First-principles data

InRhCa (Pnma) by DFT (r2SCAN) => compliance coefficient S11 (0 K) 13.1 1/TPa, compliance coefficient S22 (0 K) 23.1 1/TPa, compliance coefficient S33 (0 K) 17.7 1/TPa, compliance coefficient S12 (0 K) -4.37 1/TPa, compliance coefficient S13 (0 K) -3.03 1/TPa, compliance coefficient S23 (0 K) -12.9 1/TPa